Simulation summary

Q: What does r²SCAN give for Ni2Rh6Ga (C2/c)?
A: The energy above hull (E_hull) is 79 meV atom⁻¹, the cohesion energy is 5.08 eV atom⁻¹, the DOS at the Fermi level is 1.25 per eV per atom, the unrenormalised electronic heat capacity coefficient is 26.55 mJ/(mol K²) and the density is 11.26 g/cm³.

Q: What does r²SCAN, quasi-harmonic to first order, at constant pressure, with the electrons' part, if any give for SrFe2O4 (P21)?
A: The Cp(300 K) from r2SCAN is 139.3 J/(mol K).

Task: estimate the r²SCAN result for Ti5B6 (Cmmm).
Answer: energy above hull (E_hull) 3 meV atom⁻¹, cohesion energy 6.46 eV atom⁻¹, DOS at the Fermi level 0.36 per eV per atom, unrenormalised electronic heat capacity coefficient 9.2 mJ/(mol K²) and density 4.59 g/cm³

Task: estimate the r²SCAN+rVV10 result for YbBr2 (Pbcn).
Answer: constant-volume heat capacity at 50 K 43.5 J/(mol K), constant-volume heat capacity at 100 K 63.3 J/(mol K), constant-volume heat capacity at 200 K 71.7 J/(mol K), constant-volume heat capacity at 298 K 73.2 J/(mol K), constant-volume heat capacity at 600 K 74.4 J/(mol K) and constant-volume heat capacity at 1000 K 74.7 J/(mol K)

Task: estimate the r²SCAN result for FeRh2Pt (Pmm2).
Answer: energy above hull (E_hull) 86 meV atom⁻¹, cohesion energy 5.43 eV atom⁻¹, DOS at the Fermi level 1.13 per eV per atom, unrenormalised electronic heat capacity coefficient 10.68 mJ/(mol K²), density 13.64 g/cm³ and formation enthalpy with spin-orbit coupling -0.122 eV atom⁻¹

Task: estimate the r²SCAN result for In3Sn4Bi (Pmn2_1).
Answer: energy above hull (E_hull) 108 meV atom⁻¹, cohesion energy 2.73 eV atom⁻¹, DOS at the Fermi level 0.46 per eV per atom, unrenormalised electronic heat capacity coefficient 8.72 mJ/(mol K²), density 7.46 g/cm³ and formation enthalpy with spin-orbit coupling 0.090 eV atom⁻¹

Task: estimate the r²SCAN+rVV10 result for 84.4TiO2-15.6Bi2O3 glass (mol%) (remark: a learned potential made the glass).
Answer: vibrational entropy at 300 K 2.43 k_B per atom and zero-point energy 68.2 meV atom⁻¹

Task: estimate the PBEsol+DMFT result for dinickel phosphide (Ni2P) (I4/mcm).
Answer: Sommerfeld coefficient 4.938 mJ/(mol K²)

Task: estimate the r²SCAN result for ScNiZnAl (F-43m).
Answer: energy above hull (E_hull) 63 meV atom⁻¹, cohesion energy 3.94 eV atom⁻¹, DOS at the Fermi level 0.44 per eV per atom, unrenormalised electronic heat capacity coefficient 4.20 mJ/(mol K²) and density 5.56 g/cm³

Task: estimate the r²SCAN+rVV10 result for Ca2Ge2Sb (P4/mbm).
Answer: energy above hull (E_hull) 109 meV atom⁻¹, cohesion energy 3.75 eV atom⁻¹, DOS at the Fermi level 0.22 per eV per atom, unrenormalised electronic heat capacity coefficient 2.60 mJ/(mol K²), density 4.69 g/cm³ and formation enthalpy with spin-orbit coupling -0.684 eV atom⁻¹

Q: What does r²SCAN give for Sr3EuRhO6 (R-3c)?
A: The S_vib(50 K) is 18 J/(mol K), the S_vib(100 K) is 69 J/(mol K), the S_vib(200 K) is 176 J/(mol K), the S_vib(298 K) is 262 J/(mol K), the S_vib(600 K) is 436 J/(mol K) and the S_vib(1000 K) is 572 J/(mol K).

Task: estimate the r²SCAN result for Sc6Co7Al16 (Fm-3m).
Answer: energy above hull (E_hull) 0.0 meV atom⁻¹, cohesion energy 4.50 eV atom⁻¹, DOS at the Fermi level 0.37 per eV per atom, unrenormalised electronic heat capacity coefficient 25.5 mJ/(mol K²) and density 4.30 g/cm³

Q: What does PBEsol+DMFT give for Rh3Ni (R-3m)?
A: The Sommerfeld coefficient is 24.396 mJ/(mol K²).

Q: What does PBEsol+DMFT give for YRhC2 (Amm2)?
A: The Sommerfeld coefficient is 1.844 mJ/(mol K²).

Task: estimate the r²SCAN result for CoNi (Pnma).
Answer: energy above hull (E_hull) 7 meV atom⁻¹, cohesion energy 4.71 eV atom⁻¹, DOS at the Fermi level 0.66 per eV per atom, unrenormalised electronic heat capacity coefficient 3.12 mJ/(mol K²) and density 9.21 g/cm³

Task: estimate the r²SCAN, harmonic, at constant volume result for NiRu3Al4 (Im-3m).
Answer: isochoric heat capacity at 298 K from r2SCAN harmonic lattice dynamics 175.2 J/(mol K)

Q: What does r²SCAN give for Ti6MoBi2 (P-62m)?
A: The energy above hull (E_hull) is 109 meV atom⁻¹, the cohesion energy is 4.34 eV atom⁻¹, the DOS at the Fermi level is 0.75 per eV per atom, the unrenormalised electronic heat capacity coefficient is 15.93 mJ/(mol K²), the density is 7.73 g/cm³ and the formation enthalpy with spin-orbit coupling is -0.063 eV atom⁻¹.

Task: estimate the r²SCAN+U result for Rb2CoF6 (Fm-3m).
Answer: S_vib(50 K) 38.7 J/(mol K), S_vib(100 K) 99.0 J/(mol K), S_vib(200 K) 192.6 J/(mol K), S_vib(298 K) 263.7 J/(mol K), S_vib(600 K) 405.9 J/(mol K) and S_vib(1000 K) 516.6 J/(mol K)

Q: What does r²SCAN give for Mn2VGa (P4/mmm)?
A: The energy above hull (E_hull) is 25 meV atom⁻¹, the cohesion energy is 3.78 eV atom⁻¹, the DOS at the Fermi level is 0.40 per eV per atom, the unrenormalised electronic heat capacity coefficient is 3.80 mJ/(mol K²) and the density is 6.80 g/cm³.

Task: estimate the r²SCAN+U, harmonic, at constant volume result for delafossite LaCuO2 (R-3m).
Answer: CV at 298 K (harmonic, r²SCAN+U) 84.0 J/(mol K)

Task: estimate the r²SCAN, harmonic, at constant volume result for CuSbS (Pmn2_1).
Answer: isochoric heat capacity at 298 K from r2SCAN harmonic lattice dynamics 71.1 J/(mol K)

Q: What does r²SCAN+rVV10 give for Sr4PBr5 (C2/m)?
A: The constant-volume heat capacity at 50 K is 123 J/(mol K), the constant-volume heat capacity at 100 K is 197 J/(mol K), the constant-volume heat capacity at 200 K is 234 J/(mol K), the constant-volume heat capacity at 298 K is 242 J/(mol K), the constant-volume heat capacity at 600 K is 248 J/(mol K) and the constant-volume heat capacity at 1000 K is 249 J/(mol K).

Q: What does r²SCAN give for CaTcO3 (Pnma)?
A: The constant-volume heat capacity at 50 K is 10.0 J/(mol K), the constant-volume heat capacity at 100 K is 37.5 J/(mol K), the constant-volume heat capacity at 200 K is 78.0 J/(mol K), the constant-volume heat capacity at 298 K is 97.5 J/(mol K), the constant-volume heat capacity at 600 K is 116.5 J/(mol K) and the constant-volume heat capacity at 1000 K is 121.5 J/(mol K).

Q: What does r²SCAN give for MnFe3 (I4/mmm)?
A: The energy above hull (E_hull) is 106 meV atom⁻¹, the cohesion energy is 4.20 eV atom⁻¹, the DOS at the Fermi level is 0.43 per eV per atom, the unrenormalised electronic heat capacity coefficient is 4.04 mJ/(mol K²) and the density is 7.52 g/cm³.